formula	space group	case	functional	remark	result
Fe3O2(PO4)2	P21/c	-	r2SCAN+U	-	net spin moment 0.00 μ_B/atom
SrAgTaS4	P21/m	-	r2SCAN+rVV10	-	average Bader volume of Ag 20.0 Å3; average Bader volume of Sr 19.1 Å3; average Bader volume of Ta 13.7 Å3; average Bader volume of S 29.1 Å3
Eu3PbN	Pm-3m	-	r2SCAN+rVV10	-	average Bader charge of Eu 1.30 e; average Bader charge of Pb -2.07 e; average Bader charge of N -1.83 e
La4BiCl5	C2/m	-	r2SCAN+rVV10	-	net spin moment 0.00 μ_B/atom
LaAuSi (11-20)	P-6m2	4.3 Å thick film	DFT (PBEsol)	-	work function Φ 3.66 eV
CaY3Zr2N6	C2/m	-	DFT (r2SCAN)	-	unscreened Drude plasma energy 3.81 eV; minimum unscreened ħω_p over polarizations 3.25 eV; lowest plasmon energy 1.46 eV; width of the transparency window above the plasmon 0.70 eV; total solar absorptance of an opaque surface 63 %; daylight transmittance of a 10 nm film 75 %
SrPdO3	Cmcm	-	DFT (r2SCAN)	-	shortest Pd–O bond length 2.02 Å; shortest Sr–O bond length 2.44 Å
Ti9GaAl2	P4/mmm	-	DFT (r2SCAN)	-	electron occupation of the 3d subshell per titanium atom 3.0; titanium 3d band centre (filled states only, Fermi level at zero) -1.28 eV; electron occupation of the 4s subshell per gallium atom 1.2; gallium 4s band centre (filled states only, Fermi level at zero) -7.07 eV; electron occupation of the 4p subshell per gallium atom 2.7; gallium 4p band centre (filled states only, Fermi level at zero) -2.64 eV
ordered Ba0.5Ca0.5CuAs	P-3m1	-	DFT (r2SCAN)	-	free-carrier plasma frequency 0.84 eV; Fermi-surface rms average of vF 2.85 ×10⁵ m/s; electrical resistivity times electron MFP 235 ×10⁻¹⁶ Ω m²; ħω_p,min 0.47 eV; largest principal value of ωp 0.97 eV; product of resistivity and electron mean free path along the most favourable axis 187 ×10⁻¹⁶ Ω m²
Sc4Pt3Au	R-3m	-	DFT (r2SCAN)	-	average Bader charge of Sc 1.68 e; average Bader charge of Pt -1.76 e; average Bader charge of Au -1.45 e
rock-salt dysprosium phosphide	-	-	DFT (r2SCAN)	-	enthalpy of formation -1.88 eV atom⁻¹
BiInMn2O6	R3	Sb substituting for Bi, 1 in 4	r2SCAN+rVV10	-	ΔE_sub 0.67 eV
GaAlSb2	R3m	-	AMSET without the carriers' screening of phonons (r2SCAN's bands fitted to HSE06's, with spin-orbit coupling)	-	Fröhlich scattering fraction for holes in the impurity-free crystal at 600 K 80 %; ratio of the maximum p-type power factor along the best axis to the worst-axis power factor at the same carrier concentration (AMSET, 600 K) 1.0; (S²σ)_max for hole doping along the highest-PF axis (AMSET, T = 600 K) 42.7 μW/(cm K²); electrical conductivity σ computed with AMSET for 10¹⁹ cm⁻³ hole doping at 600 K 259 S/cm; AMSET carrier mobility at a p-type doping level of 10¹⁹ cm⁻³ and T = 600 K 161 cm²/(V s)
Ba6TeSe5	C2/m	300 K	r2SCAN+rVV10	-	lattice contribution to the thermal conductivity parallel to a 5.0 W/mK; lattice thermal conductivity along the b axis 4.4 W/mK; c-axis lattice thermal conductivity 5.0 W/mK
Hf2ZrPd3Zn6	Imm2	-	PET-MAD-S 1.6 (machine-learned potential)	-	lowest q = 0 optical phonon frequency ν_opt (minus sign if imaginary) 15.31 cm⁻¹
ordered W0.5Mo0.5S2	Cmm2	p-type transport	r2SCAN + spin-orbit coupling	The undoped crystal's own electrons and holes change the coefficient by 10 μV/K or more up to 10¹⁸ per cm³ at 900 K, and the second set's often at heavier doping and lower temperature too. Those values hang on the gap, and on giving electrons and holes the same relaxation time. r2SCAN usually makes a gap too narrow. HSE06 gives these bands a gap of 1.49 eV	S (600 K, doping 1e+18 cm⁻³) 550 μV K⁻¹; S (600 K, doping 1e+19 cm⁻³) 353 μV K⁻¹; S (600 K, doping 1e+20 cm⁻³) 168 μV K⁻¹; S (600 K, doping 1e+21 cm⁻³) 56 μV K⁻¹